Simulation summary

compound  symmetry  experiment  method  remark  result
CH4O7P2Pu  P-1, no. 2  -  r2SCAN+rVV10  -  occupation n_6d per Pu atom 1.4; centre of gravity of the occupied Pu 6d states with respect to the top of the valence band -4.27 eV; occupation n_5f per Pu atom 4.7; centre of gravity of the occupied Pu 5f states with respect to the top of the valence band -1.01 eV; occupation n_1s per H atom 0.5; centre of gravity of the occupied H 1s states with respect to the top of the valence band -5.81 eV
MgPtAu2O4  P2/m, no. 10  -  r2SCAN  -  electron m* (∥ b) 0.52 m_e; electron m* at 12° relative to [10−1] 0.71 m_e; electron mass in a direction 21° away from the perpendicular to the b–c plane 1.6 m_e
NiAs-type CrTe  -  ordered moment 2.45 μB (NiAs type, for Cr), saturation magnetisation 0.31 T (NiAs type, 293 K)  r2SCAN  -  maximum local magnetic moment 3.86 μ_B; μ_0M_s 0.98 T; magnitude of the spin polarisation of the Fermi-level density of states 100 %; energetic preference for ferromagnetism over the lowest-lying alternative ordering 90 meV per magnetic atom
TbYAg2Se4  Cmm2, no. 35  -  HSE06  4f levels left out  calculated direct band gap 1.82 eV